Calculated properties

CaNi2Si2 [I4/mmm]; DFT-PBEsol; elastic constant C33: 183.0 GPa; elastic constant C44: 67.53 GPa; Poisson's ratio (Hill average): 0.284; longitudinal speed of sound in a polycrystal: 6.372 km/s; transverse speed of sound in a polycrystal: 3.502 km/s; elastic Debye temperature: 472.0 K
As3 Rb1 Sn3 [Pnma, #62]; r2SCAN+rVV10; net magnetic moment: 0.00 μB per atom
antifluorite dipotassium selenide; HSE06@PBE; calculated band gap: 3.02 eV
ordered CdS0.5Se0.5 [P-4m2, #115], uniaxial [001] strain of -1%; GLLB-SC; hole mass (harmonic mean over directions): 0.307 m_e
ScInN2 [P3m1], -2% biaxial strain in the (0001) plane; DFT-PBEsol; shear modulus (Hill average): 46.47 GPa; Young's modulus (Hill average): 126.7 GPa; elastic constant C11: 236.2 GPa; elastic constant C12: 134.8 GPa; elastic constant C13: 112.9 GPa
MnSiO3 (manganese(II) metasilicate) [C2221, #20]; r2SCAN+U; density: 3.13 g/cm³; energy above competing phases: 62 meV/atom [measured: MnSiO3 (P-1): density 3.58 g/cm³]
Al2 Ru3 Ti1 [P-3m1, #164]; DFT-r2SCAN; formation energy: -0.81 eV per atom
Bi1 La5 Pt2 [I4/mcm, #140]; DFT-PBE; density: 8.79 g/cm³; energy above competing phases: 20 meV/atom; cohesive energy: 5.22 eV/atom; states at Fermi level: 1.10 per eV per atom
N2 Na1 Ta1 [R-3m, #166], -2.4% isotropic strain within the (11-20) plane; DFT-PBEsol; hole mass (harmonic mean over directions): 0.345 m_e; shear modulus (Hill average): 116.9 GPa; Young's modulus (Hill average): 285.4 GPa; energy relative to the unstrained cell: 15.49 meV/atom; mean in-plane stress, positive in tension: -8.976 GPa
Ir3Rh [Pm-3m]; DFT-PBEsol; bulk modulus: 369 GPa
Ba1 Bi1 O6 Sr1 Ta1 [P21, #4]; a calculation of effective masses (r2SCAN on HSE06's structure, without spin-orbit coupling); distance from the holes' edge to the other spin's: 0.00 eV
cubic SrTiO3 [Pm-3m], started as Pm-3m; DFT-PBEsol; mean electronic relative permittivity: 6.358; long-wavelength refractive index (mean over directions): 2.521; birefringence (extraordinary less ordinary index): 0.000 [measured: electronic permittivity 5.2 (perovskite), refractive index 2.49 (average index, visible); SrTiO3 (phase not stated): size of the birefringence 0.0024 (single crystal, fully 18O-substituted, approximate low-temperature maximum, under 1.40 kV/cm along [110], rotating analyzer)]